Crystal; Symmetry; Case; Functional; Remark; Result
monoclinic LaPb6O7Cl; #12; -; r²SCAN+rVV10; -; "shear modulus G 14.0 GPa; modulus of elasticity in tension 36.4 GPa; negative ratio of transverse to axial strain 0.30; crystallographic density D_x 8.27 g/cc; bulk modulus B 27.1 GPa; universal anisotropy index A^U 1.2"
triclinic ScSe2; #2; two-dimensional crystal, 2-layer; HSE06+D3; -; cleavage energy E_cl 0.29 J m⁻²
orthorhombic Nb8SrO14 (110); #55; a half layer of Sr2O2 termination above Nb; r²SCAN; -; workfunction 3.68 eV
monoclinic C6H11NO; #15; -; r²SCAN+rVV10; -; "electric field gradient V_zz at O -13.8 ×10²¹ V/m²; oxygen electric field gradient (EFG) asymmetry parameter 0.48; absolute value of eQV_zz/h at the oxygen nucleus 8.54 MHz; highest O NQR frequency 2.46 MHz; electric field gradient V_zz at N -6.95 ×10²¹ V/m²; nitrogen electric field gradient (EFG) asymmetry parameter 0.43"
hexagonal InAuAg6; #187; -; r²SCAN; -; "electron occupation of the 4d subshell per silver atom 9.8; band center ε_4d − E_F of occupied Ag states -4.87 eV; electron occupation of the 5d subshell per gold atom 9.8; band center ε_5d − E_F of occupied Au states -4.23 eV; electron occupation of the 5s subshell per indium atom 1.4; band center ε_5s − E_F of occupied In states -5.97 eV"
Fe8Rh7Ag; Pm-3m; (110) surface; r²SCAN; -; γ_surf 1.94 J m⁻²
triclinic TiF4; #2; -; r²SCAN+rVV10 and r²SCAN; -; "hole Fröhlich coupling constant 10.5; mean polar LO phonon energy 59 meV"
hexagonal Hf2N2S; #194; -; r²SCAN+rVV10; doubtful: it includes the strain energy of another functional's geometry; E_form -2.15 eV per atom